1. wurtzite GaP (space group P63mc): r2SCAN+rVV10 with the gap of HSE06, with independent particles k_film(365 nm) 0.13, film RI at 365 nm 3.99
2. CaBeAlSiSb (space group P3m1): r2SCAN, with independent particles k_film(365 nm) 2.91, film RI at 365 nm 3.95
3. NiP4Si3 (space group #8): r2SCAN with the gap of HSE06, with independent particles k_film(365 nm) 2.61, film RI at 365 nm 3.16
4. Li3Nb6O11 (space group #164): r2SCAN, with independent particles k_film(365 nm) 0.84, film RI at 365 nm 2.40
5. B2Ge3Os6Sc6Si (space group #174): r2SCAN, with independent particles k_film(365 nm) 2.72, film RI at 365 nm 3.80
6. Cu2HgPbS2Te2 (space group #5): r2SCAN+rVV10, with independent particles k_film(365 nm) 1.27, film RI at 365 nm 2.99